We ran DFT-r2SCAN on ordered Ba3Mg0.5Zn0.5 in I4/mmm, #139 and found that its D_calc is 3.65 g/cm3. We ran DFT-r2SCAN on Ba3Ho2OsO9 in P-3m1 (remark: 4f levels left out) and found that its total magnetic moment without the 4f contribution is 2 μB per formula unit, its magnetic polarization J with 4f moments omitted is 0.10 T and its P(EF) in % without 4f magnetic moments is 100. When PtCuGaAl in F-43m, #216 is calculated with DFT-HSE06, the lowest q = 0 optical phonon frequency ν_opt (minus sign if imaginary) is 93.38 cm-1. When La2FePtO6 in P-1, #2 is calculated with r2SCAN+U, the elastic stiffness C24 is 0.2 GPa, the elastic stiffness C25 is 9.3 GPa, the elastic stiffness C26 is 18.3 GPa, the elastic stiffness C34 is -2.7 GPa, the elastic stiffness C35 is 3.9 GPa and the elastic stiffness C36 is -1.0 GPa. We ran DFT-r2SCAN on Sc3Zr2NbN6 in C2/m and found that its D(EF) is 0.31 per eV per atom. We ran DFT-HSE06 on Ga on Be's site in Be2C in Fm-3m and found that its (+/0) thermodynamic transition level above the valence band edge is 1.89 eV and its (+/0) thermodynamic transition level below the conduction band edge is 0.02 eV. When Ta2NbFe3 in P4/mmm, #123 is calculated with DFT-r2SCAN, the volume per atom is 14.4 Å³ per atom. When C15H16O2 in P21, #4 is calculated with r2SCAN+rVV10, the m*h,b is 8.4 m0 and the hole effective mass at 3 degrees from the crystallographic c direction is 21 m0. We ran DFT-HSE06 on MnPdO4 in C2/m, #12 and found that its size of the largest magnetic moment inside any manganese atomic sphere is 2.72 μB. When Mg2LaBiO6 in R-3, #148 is calculated with DFT-HSE06, the lowest q = 0 optical phonon frequency ν_opt (minus sign if imaginary) is 94.23 cm-1. We ran r2SCAN shifted to the HSE06 gap on Mg30AlSnO32 in P4/mmm, #123 and found that its direct absorption coefficient at 589 nm is 0.30 per μm. We ran DFT-r2SCAN on CoRuZnGa in I-4m2 and found that its magnetic moment is 0.00 Bohr magnetons per atom.